Calculated properties

Q: What does PET-OMat-S (machine-learned potential) give for Fe2Co3Pt3 (P4mm)?
A: The volume of the unit cell (8 atoms) is 104.1 Å³.

Q: What does r2SCAN give for TiRu2Te (Fm-3m)?
A: The unit cell volume is 253.9 Å³ and the number of formula units Z is 4.

Q: What does r2SCAN give for ZnTe (P6_422)?
A: The unit cell volume (6 atoms) is 154.0 Å³.

Q: What does r²SCAN+rVV10 give for Mg10(CN2)9Cl2 (P-3m1)?
A: The cell volume is 451.6 Å³ and the number of formula units Z is 1.

Q: What does r2SCAN give for LiYS2 (R-3m)?
A: The cell volume V (hexagonal axes) is 243.8 Å³ and the number of formula units Z is 3.

Q: What does AM05 give for zinc-blende CdO?
A: The cell volume (8 atoms) is 131.6 Å³.

Q: What does r2SCAN give for Lu2NiIr (Fm-3m)?
A: The unit cell volume is 290.2 Å³ and the number of atoms in the cell is 16.

Q: What does PBEsol give for MgY2GeSb (Pmc2_1)?
A: The volume of the conventional unit cell (Z = 2) is 234.8 Å³.

Q: What does PBEsol give for ZrTi2PtO (I4/mcm)?
A: The volume of the unit cell (Z = 4) is 286.6 Å³.

Q: What does r²SCAN+rVV10 give for InSnGaF6 (P3) (remark: doubtful)?
A: The unit cell volume (9 atoms) is 139.9 Å³.

Q: What does HSE06 give for zinc-blende ScP?
A: The unit cell volume is 207.8 Å³ and the number of formula units Z is 4.

Q: What does SevenNet-0 (machine-learned potential) give for HgSbO2 (R-3m) (remark: doubtful: it relaxed to a cell whose proportions differ from the given one's by over 8%)?
A: The volume of the conventional unit cell (hexagonal axes, Z = 3) is 291.4 Å³ and the volume per atom is 24.28 Å³.

Q: What does r²SCAN+rVV10 give for Y2TaPdS6 (Pnma)?
A: The conventional cell volume is 1691 Å³, the number of formula units Z is 8 and the volume per atom is 21.14 Å³.

Task: estimate the MACE-MPA-0 (machine-learned potential) result for Co4N (P-43m).
Answer: conventional cell volume (Z = 1) 52.96 Å³

Task: estimate the PET-MAD-S 1.6 (machine-learned potential) result for K5Ba2Sb3 (I4/mmm).
Answer: cell volume V (20 atoms) 886.8 Å³ and volume per atom 44.34 Å³

Q: What does PBEsol give for SrTlPb2 (P4/mmm)?
A: The unit cell volume (Z = 1) is 119.4 Å³.

Task: estimate the r2SCAN result for YNi4Ge2 (Pnma).
Answer: volume of the conventional unit cell 391.4 Å³, number of atoms in the cell 28 and volume per atom 13.98 Å³

Q: What does r²SCAN+U give for Sr10CoFe4Mo5O30 (P1)?
A: The volume of the unit cell (Z = 1) is 624.0 Å³.

Task: estimate the MACE-MPA-0 (machine-learned potential) result for Zr2NbAl9 (C2/m).
Answer: unit-cell volume 396.9 Å³ and number of atoms in the cell 24

Task: estimate the PBEsol result for Ga2Al5 (C2/m).
Answer: volume of the unit cell 230.6 Å³ and number of atoms in the cell 14

Q: What does r²SCAN+rVV10 give for HfRu2Te6 (Pmn21)?
A: The volume of the conventional unit cell is 1822 Å³ and the number of atoms in the cell is 72.

Task: estimate the r²SCAN+U result for Ni2FeNbO6 (R3).
Answer: unit cell volume (hexagonal axes, 30 atoms) 314.1 Å³

Task: estimate the PBEsol+D3(BJ)-ATM+SOC result for InAlSb2 (P-4m2).
Answer: unit-cell volume 246.5 Å³, number of formula units Z 2 and volume per atom 30.81 Å³

Q: What does MACE-MPA-0+D3(BJ) (machine-learned potential) give for Ba2YbSbO6 (Fm-3m)?
A: The unit-cell volume is 612.6 Å³ and the number of formula units Z is 4.